Simulation summary

Within r2SCAN+rVV10, Ba₆Pb₇HgSe₁₄ [#148] is found to have a theoretical density of 6.71 g/cm^3, an energy above the lowest-energy combination of other phases of 54 meV per atom and a cohesive energy of 3.96 eV/atom.

HgFe₂O₄ [#227] was studied in r2SCAN+U+rVV10, where its theoretical density equals 7.38 g/cm^3 and its energy above the lowest-energy combination of other phases equals 67 meV per atom.

Ti2V2GeSi [P4mm] was studied in r2SCAN (remark: elastically unstable), where its theoretical density equals 5.63 g/cm^3.

Within PBEsol, A15 Ti₃Sb is found to have a theoretical density of 6.45 g/cm^3, an energy above the lowest-energy combination of other phases of -35 meV per atom and a DOS(EF) of 1.75 per eV per atom.

Within r2SCAN, Hf₆Al₂O [#225] is found to have a theoretical density of 11.42 g/cm^3, a cohesive energy of 6.15 eV/atom and a DOS(EF) of 0.048 per eV per atom.

IrSbSe₄ [#12] was studied in r2SCAN+rVV10, where its theoretical density equals 7.08 g/cm^3, its energy above the lowest-energy combination of other phases equals 151 meV per atom, its cohesive energy equals 3.74 eV/atom and its DOS(EF) equals 0.36 per eV per atom.

a-Ge₁₄Sb₃₀Te₁₆Se₄₀ was studied in r2SCAN+rVV10 (remark: a learned potential made the glass), where its density (d) equals 5.215 g/cm^3, its modulus of elasticity equals 19.910 GPa, its mean coordination number ⟨r⟩ equals 2.703, its average bond length equals 2.652 Å and its energy of formation from the elements equals -0.109 eV/atom.

Sb₂CrO₂S₃ [#139] (AFM, alternating (101) planes) was studied in PBEsol, where its theoretical density equals 5.638 g/cm^3 and its average nearest-neighbor distance equals 2.281 Å.

Ba₅Hf₄S₁₃ [#139] was studied in r2SCAN+rVV10, where its theoretical density equals 5.39 g/cm^3, its energy above the lowest-energy combination of other phases equals 14 meV per atom and its cohesive energy equals 5.72 eV/atom.

Ni₇₄Si₆B₂₀ metallic glass was studied in r2SCAN (remark: a learned potential made the glass), where its mass per unit volume equals 8.12 g/cm^3.

NbWTa₂Si₄ [#25] was studied in r2SCAN, where its theoretical density equals 9.928 g/cm^3, its average nearest-neighbor distance equals 2.582 Å, its lattice parameter along the a axis equals 2.951 Å, its length of lattice vector b equals 7.617 Å, its c-axis length equals 5.589 Å and its mean Ta-site bond distance (CN = 12) equals 2.865 Å.

a-(SiO₂)₀.₇₅(ZrO₂)₀.₂₀₈(B₂O₃)₀.₀₄₂ was studied in r2SCAN+rVV10 (remark: a learned potential made the glass), where its density (d) equals 2.641 g/cm^3, its modulus of elasticity equals 57.498 GPa, its mean coordination of the cations equals 4.160, its average bond length equals 1.708 Å and its energy of formation from the elements equals -3.035 eV/atom.